optPBE-vdW gives an intermetallic MgScPd₄Ga₂(101̄0) slab (space group R3̄m) (t_film = 6.4 Å) a density of states within about 0.2 eV of the Fermi energy of 0.529 states/eV per atom.